Q: What does B3LYP give for hexagonal Hf5Sn3 in P63/mcm?
A: The unit cell volume (16 atoms) is 359.8 Å³.

Task: estimate the TPSS result for WNi3Mg2 in P4/mmm.
Answer: unit cell volume 80.70 Å³, number of atoms in the cell 6 and volume per atom 13.45 Å³

Q: What does SevenNet-0 (machine-learned potential) give for rhombohedral GaAl6P4As3 in R3m?
A: The unit cell volume (hexagonal axes, 42 atoms) is 921.3 Å³.

Task: estimate the PET-OMat-S (machine-learned potential) result for Mn2CrSn in F-43m.
Answer: unit cell volume 229.8 Å³, number of formula units Z 4 and volume per atom 14.36 Å³

Task: estimate the r2SCAN result for orthorhombic Mo3CoNi2Si3 in Imm2.
Answer: unit cell volume (Z = 2) 256.7 Å³ and volume per atom 14.26 Å³

Q: What does PET-OMat-S (machine-learned potential) give for rock-salt yttrium monoantimonide?
A: The unit cell volume is 239.2 Å³ and the number of formula units Z is 4.

Task: estimate the r²SCAN+rVV10 result for Rb5AgP2 in P63/mmc.
Answer: unit cell volume 574.9 Å³ and number of formula units Z 2

Q: What does Stillinger-Weber (force field) give for trigonal CdZn5S5Se in P3m1?
A: The unit cell volume is 253.4 Å³ and the number of atoms in the cell is 12.

Task: estimate the PBE result for rhombohedral AuAlO2 in R-3m.
Answer: unit cell volume (hexagonal axes, 12 atoms) 138.0 Å³ and volume per atom 11.50 Å³

Task: estimate the r2SCAN result for monoclinic Mg2PdAu6 in C2/m.
Answer: unit cell volume (Z = 2) 306.5 Å³

Task: estimate the rVV10 result for trigonal Sn2WS5Se in P3m1.
Answer: unit cell volume (9 atoms) 202.1 Å³

Q: What does PET-OMAD-S (machine-learned potential) give for orthorhombic ordered Mg0.4Zn0.6O in Imm2?
A: The unit cell volume (20 atoms) is 237.1 Å³.

Q: What does r²SCAN+D3 give for A15 Mo3Si in Pm-3n?
A: The unit cell volume is 115.0 Å³, the number of formula units Z is 2 and the volume per atom is 14.38 Å³.

Q: What does r2SCAN give for Si3Ge5 in Pmm2?
A: The unit cell volume is 173.4 Å³ and the number of atoms in the cell is 8.

Q: What does PBE give for LaCuNCl in R3m?
A: The unit cell volume (hexagonal axes) is 281.3 Å³ and the number of atoms in the cell is 12.

Task: estimate the r2SCAN result for tetragonal MoVCu2Ge4 in P4mm.
Answer: unit cell volume 113.8 Å³ and number of atoms in the cell 8

Q: What does MACE-MPA-0 (machine-learned potential) give for rhombohedral AlCdInO4 in R3m?
A: The unit cell volume (hexagonal axes, Z = 3) is 266.4 Å³ and the volume per atom is 12.69 Å³.

Q: What does mBEEF give for tetragonal Ti2FeCo in P4/mmm (remark: doubtful)?
A: The unit cell volume (4 atoms) is 52.50 Å³.

Task: estimate the HSE06 result for monoclinic AgAu5Zn4 in C2/m.
Answer: unit cell volume 325.5 Å³ and number of formula units Z 2

Task: estimate the r2SCAN result for cubic lithium aluminum nitride (Li3AlN2) in Ia-3.
Answer: unit cell volume (96 atoms) 837.1 Å³

Task: estimate the HSE06 result for monoclinic Cs3InO3 in P21/c.
Answer: unit cell volume (Z = 4) 718.8 Å³ and volume per atom 25.67 Å³

Task: estimate the r2SCAN result for Rb4RuO4 in C2/m.
Answer: unit cell volume 382.3 Å³ and number of formula units Z 2

Q: What does PBEsol give for antifluorite disodium selenide?
A: The unit cell volume is 309.2 Å³, the number of atoms in the cell is 12 and the volume per atom is 25.76 Å³.

Task: estimate the r²SCAN+rVV10 result for tetragonal K2AtF in P4/nmm.
Answer: unit cell volume 251.0 Å³, number of atoms in the cell 8 and volume per atom 31.38 Å³